DFT results

[AM05] In2W3O12 (Pbcn): volume of the unit cell = 1298 Å³, number of atoms in the cell = 68
[r2SCAN] Mn1 S2 Zn1 (P3m1, #156) (remark: not the ground state): unit cell volume = 83.58 Å³, number of formula units Z = 1
[PBEsol] Al2 N3 Sc1 (Immm, #71): cell volume = 112.3 Å³, number of atoms in the cell = 12
[PBEsol] Ba2IrPtSe6 (Fm-3m): volume of the unit cell (40 atoms) = 995.7 Å³, volume per atom = 24.89 Å³